DFT results

* CuGeAsS (R3m): Boltzmann equation in the hybrid HSE06 share of the lattice thermal conductivity that is tunnelling between modes at 300 K by the Boltzmann equation in HSE06 0.75 %, ratio of the best direction's lattice thermal conductivity to the worst's at 300 K by the Boltzmann equation in HSE06 1.39, lattice thermal conductivity in HSE06 at 300 K in the worst direction 9.37 W/(m K), mean width of the phonons, as a share of their frequency, at 300 K by the Boltzmann equation in HSE06 1.42 %, mean lattice thermal conductivity at 300 K by the Boltzmann equation in HSE06 11.78 W/(m K)
* Ti3MnFe2N (Fd-3m): r2SCAN shear modulus 117 GPa, Young's modulus 282 GPa
* Ca2TiTaN4 (P2/m): r2SCAN interband ε2 (3 eV) 7.8, interband ε2 (5 eV) 5.0
* Zr5Ge3 (P6_3/mcm), using the r²SCAN-relaxed structure: RPA (remark: from hcp Zr) formation energy -0.9 eV per atom
* KCu4As3 (P4/mmm): r2SCAN density of states within about 0.2 eV of the Fermi level 0.493 states/eV per atom
* Mn3CoGa4 (P4/mmm): PET-OMat-S (machine-learned potential) volume 13 Å³ per atom
* Y2CI2 (P-3m1): r2SCAN+rVV10 bulk modulus 39 GPa
* NaFe3(PO4)3 (C2/c): r2SCAN+U electron density of states mass 16 m_e, effective density of conduction states at 300 K 1.5e+21 per cm³, distance to the next conduction band of its spin 0.00 eV, hole mass 17 m_e, hole density of states mass 13 m_e, effective density of valence states at 300 K 1.1e+21 per cm³
* CsAg2PuBr6 (P-1): r2SCAN+U magnetisation 0.15 T
* ZrRuIrAl (F-43m): r2SCAN nearest neighbours (Ru–Al) 2.72 Å, nearest neighbours (Zr–Ir) 2.72 Å, nearest neighbours (Zr–Ru) 2.72 Å
* Tl5BiSe4 (C2/m): r2SCAN+rVV10 energy above hull 26 meV/atom, cohesive energy 2.95 eV/atom, density 8.40 g/cm³, formation energy with spin-orbit coupling -0.355 eV/atom
* LiGeSb (P6_3mc): r2SCAN+SOC density of states within about 0.2 eV of the Fermi level 0.112 states/eV per atom
* AgGaTeSe (Cc): HSE06 calculated least direct gap 1.25 eV, calculated band gap with spin-orbit coupling 1.12 eV, density 5.71 g/cm³, energy above competing phases 11 meV/atom
* SbS2 (C2/m), hole carriers: HSE06 + spin-orbit coupling Seebeck coefficient at 600 K (doping 1e+18 per cm³) 611 μV/K, Seebeck coefficient at 600 K (doping 1e+19 per cm³) 414 μV/K, Seebeck coefficient at 600 K (doping 1e+20 per cm³) 229 μV/K, Seebeck coefficient at 600 K (doping 1e+21 per cm³) 95 μV/K
* Ag2MgO4 (I4_1/a): r2SCAN mean Bader basin volume (Ag) 12.9 Å³, mean Bader basin volume (Mg) 5.2 Å³, mean Bader basin volume (O) 12.2 Å³
* F-43m InSb(100) on P-4m2 InGaSb2(001) [zincblende (100)], fit 4: HSE06 (remark: not checked against measurements) valence offset (film less substrate) -0.09 eV, conduction offset (film less substrate) -0.12 eV